First-principles data

Calculations on Ba4Se3S (R-3m) (at 600 K) with r2SCAN+rVV10 yield a third-order force as a percentage of the second-order force for classical thermal displacements of 29, a % of heat-carrying phonon scattering from 4ph processes of 19 and a percentage of κ_lat carried by phonon coherences of 7.

With HSE06 + SOC, we obtain for electrons in the conduction band of Ba3Sn2O7 (Cmmm) a (PF/τ)_max (300 K) of 2.4 ×10¹⁰ W/(m K² s), a (PF/τ)_max (600 K) of 6.5 ×10¹⁰ W/(m K² s) and a (PF/τ)_max (900 K) of 11 ×10¹⁰ W/(m K² s).